Computed values

crystal & space group & case & theory & remark & result \\
\hline
Hf3Te8V & R-3m, #166 & - & r²SCAN+rVV10 & - & magnetisation 0.058 T; spin polarisation at Fermi level 59 % \\
BaCuPdSr & R3m, #160 & - & r²SCAN+rVV10 & - & field gradient Vzz (Ba) -5.69 ×10²¹ V/m²; field gradient's asymmetry (Ba) 0.00; quadrupole coupling size (Ba) 32.5 MHz; highest NQR line (Ba) 16.2 MHz; field gradient Vzz (Sr) -0.74 ×10²¹ V/m²; field gradient's asymmetry (Sr) 0.00 \\
NbRu4V3 & P4/mmm, #123 & - & r2SCAN meta-GGA & - & elastic constant (C11) 404 GPa; elastic constant (C12) 170 GPa; elastic constant (C13) 188 GPa; elastic constant (C33) 368 GPa; elastic constant (C44) 91.8 GPa; elastic constant (C66) 91.6 GPa \\
ordered Sn0.5Si0.125Ge0.375 & Cm, #8 & +1% uniaxial strain along [001] & SevenNet-0+D3(BJ) (machine-learned potential) & - & lowest optical phonon at the zone centre (negative if imaginary) 39.95 cm⁻¹ \\
Ca2LaGeS4Cl3 & Cmc21 & - & r2SCAN meta-GGA & - & electrons per atom (filled shells, La 5d) 1.6; electrons per atom (filled shells, La 4f) 0.2; band centre from the valence band top (filled shells, La 4f) -1.59 eV; electrons per atom (filled shells, Ge 4s) 1.2; band centre from the valence band top (filled shells, Ge 4s) -9.39 eV; electrons per atom (filled shells, Ge 4p) 2.2 \\
BaPtTe3Zn & P2_1/m, #11 & - & r2SCAN meta-GGA & - & formation energy -0.8 eV/atom \\
C12H8CuIN2 & P-1, #2 & - & r²SCAN+rVV10 & - & electron density of states mass 4.6 m_e; effective density of conduction states at 300 K 2.5e+20 per cm³; distance to the next conduction band 0.11 eV; hole density of states mass 18 m_e; effective density of valence states at 300 K 1.9e+21 per cm³; distance to the next valence band 0.11 eV \\
Rb2Se3(010) surface & Cmc2_1, #36 & terminated by Rb over Rb and 2 Se, from the bulk band edges & r²SCAN+rVV10 & - & surface ionization energy 3.3 eV \\
La5P6Sr & C2/m, #12 & - & r²SCAN+rVV10 & - & states at the Fermi level 0.62 per eV per atom \\
Na2AgBr3 & Immm & - & GGA-PBEsol & - & lowest optical phonon at the zone centre (negative if imaginary) 36.27 cm⁻¹; mean electronic relative permittivity 3.836; long-wavelength refractive index (mean over directions) 1.959 \\
C7H5Cl2N3 & P-1, #2 & - & r²SCAN with spin–orbit coupling & - & valence spin splitting 0.00 meV; valence spin splitting coefficient α 0.00 eV Å; conduction spin splitting 0.00 meV; conduction spin splitting coefficient α 0.00 eV Å \\
Ba3Hf2O9V & C2/m, #12 & at 300 K & r²SCAN+U & - & lattice thermal conductivity (a) 5.6 W/(m K); lattice thermal conductivity (b) 5.1 W/(m K); lattice thermal conductivity (c) 5.4 W/(m K) \\
alpha-quartz SiO2 & P3221 & Ga on Si's site next to N on O's site & HSE06 hybrid DFT & - & binding energy (positive if they attract) (Fermi level at mid-gap) -0.01 eV; binding energy (positive if they attract) (Fermi level at the conduction band's bottom) -1.56 eV; binding energy (positive if they attract) (between neutral defects) 1.70 eV \\
PtAl2/3C-SiC(110) contact & - & - & r²SCAN with HSE06 band edges & this method failed its lab check & electron barrier 0.94 eV; hole barrier 1.29 eV \\
ThTe2 (thorium ditelluride) & P-3m1, #164 & - & HSE06+D3 & - & formation energy -1.3 eV/atom \\
BiCuGe2S6 & C2/c & - & r2SCAN meta-GGA & - & nearest neighbours (Ge–S) 2.22 Å; nearest neighbours (Cu–S) 2.24 Å; nearest neighbours (Bi–S) 2.78 Å \\